According to r2SCAN+SOC, W3Ti2Ta3 (Immm) (ε_[001] = -1.6%, uniaxial) has a theoretical bandgap of 0.00 eV.
According to revTPSS, Pb5S2SeTe2 (Imm2) has a theoretical bandgap of 0.40 eV.
At the r2SCAN+SOC level, C10H6CuN4NiS4 (P42/mmc) shows a m_orb(Cu) for M ∥ c of 0.063 μ_B and a Cu orbital moment for magnetization along the a axis of 0.020 μ_B.
At the r²SCAN level, Y6PSe2S3 (C2/m) shows an ωp of 3.92 eV, a root-mean-square Fermi velocity of 5.90 ×10⁵ m/s, a λ × ρ0 of 20.2 ×10⁻¹⁶ Ω m², an ωp,min of 3.58 eV, a maximum plasma energy ħω_p of 4.22 eV and a product of bulk resistivity and mean free path (ρ0λ) along the optimal axis of 17.9 ×10⁻¹⁶ Ω m².
At the r²SCAN level, InPO4 (Pnma) (T = 600 K) shows a third-order anharmonic force in classically sampled thermal configurations as a percent of the harmonic force of 18, a four-phonon percentage of the total scattering rate of heat-carrying phonons of 17 and a percentage of κ_lat carried by phonon coherences of 22.
According to LDA, Cd2ZrO4 (Pbam) (on the lattice of Ca2ZrO4) has a theoretical smallest direct gap of 1.378 eV.
According to r²SCAN, Zr2Ru5InB2 (P4/mbm) has an ε′(633 nm) of 11 and an imaginary part of the dielectric function at 633 nm of 21.
At the r²SCAN level, Zn5Au6Cu (Cmmm) shows a mean Cu Bader volume of 11.3 Å^3, a mean Au Bader volume of 19.6 Å^3 and a mean Zn Bader volume of 11.2 Å^3.
At the vdW-DF3-opt2 level, Ga4InP4Sb (R3m) (remark: doubtful: it includes the strain energy of another functional's geometry) shows a ΔHf of -0.22 eV per atom.
According to r2SCAN+rVV10 shifted to the HSE06 gap, NpK3Sb2Te6 (C2/m) has a theoretical energy difference ΔE (absorption onset minus band gap) of 0.22 eV, an E_onset (direct absorption, α = 10/μm) of 2.28 eV, an optical absorption coefficient for vertical transitions at a wavelength of 589 nm of 0.19 per μm and an ideal PCE at 0.5 μm absorber thickness (direct transitions only) of 17.5 %.
According to r2SCAN+rVV10, ScCa2LiTe4 (P2/m) has an energy above the convex hull of 59 meV/atom, an energy of cohesion of 4.14 eV per atom, a calculated density of 4.66 g/cm^3 and a DFT+SOC formation energy of -1.593 eV per atom.
At the r²SCAN level, Zn2MoTi3 (P4/mmm) shows a magnitude of e²qQ/h at the Zn site of 3.57 MHz and a Zn NQR frequency ν_NQR (highest line) of 1.01 MHz.